Simulation summary

Ta4SeS (space group P4mm) / PBE+D3(BJ) / cell volume: 103.1 Å³ / number of atoms in the cell: 6
GaAlO₃ (space group Cm) / GGA-PBE / unit cell volume: 206.5 Å³ / number of formula units Z: 4 / volume per atom: 10.33 Å³
TaFeRh₆ (space group P4/mmm) / r²SCAN / unit cell volume: 112.3 Å³ / number of formula units Z: 1 / volume per atom: 14.04 Å³
Mg3ZnO4 (space group Cmmm) / AM05 / cell volume: 153.2 Å³ / number of formula units Z: 2 / volume per atom: 9.575 Å³